First-principles data

crystal, symmetry, functional, result
BaPbF4, P4/nmm, SevenNet-0+D3(BJ) (machine-learned potential), volume of the unit cell 212.0 Å³; number of formula units Z 2
Cs2MgSnSe2S2, P-421m, r2SCAN+rVV10, cell volume (16 atoms) 494.2 Å³
Cu2CdSiSe2Te2, Fmm2, SG4, conventional cell volume (32 atoms) 783.7 Å³; volume per atom 24.49 Å³
LuAsO3, R3m, GGA-PBEsol, unit-cell volume (hexagonal axes) 244.7 Å³; number of formula units Z 3
Cs2MgHgBr6, Fm-3m, r²SCAN, unit cell volume 1330 Å³; number of formula units Z 4
TeSe2, R-3m, vdW-DF-C09, "unit cell volume (hexagonal axes, 9 atoms) 248.8 Å³"
K3InV2O8, P-3m1, r²SCAN, cell volume (14 atoms) 216.4 Å³; volume per atom 15.46 Å³
Ni4B3, C2/c, vdW-DF-C09, unit cell volume (28 atoms) 234.3 Å³
La2FeMoO6, P21/c, r2SCAN+U, unit cell volume 257.2 Å³; number of atoms in the cell 20
UTa4C2N3, R-3m, r²SCAN, cell volume V (hexagonal axes) 345.3 Å³; number of atoms in the cell 30; volume per atom 11.51 Å³
Au2Ag, Cmcm, r²SCAN, unit cell volume (12 atoms) 209.2 Å³; volume per atom 17.44 Å³
ordered In0.4Ga0.6As0.2Sb0.8, R3m, r²SCAN, volume of the unit cell (hexagonal axes) 901.0 Å³; number of atoms in the cell 30; volume per atom 30.03 Å³